DFT results

Q: What does PBEsol + spin-orbit coupling give for YHg3 [P63/mmc]?
A: The superconducting temperature at other mu star (0.10) is 1.8 K and the superconducting temperature at other mu star (0.16) is 0.80 K.

Task: estimate the r2SCAN meta-GGA result for NiAs-type PtSn [P63/mmc].
Answer: superconducting temperature at other mu star (0.10) 0.26 K and superconducting temperature at other mu star (0.16) 0.00 K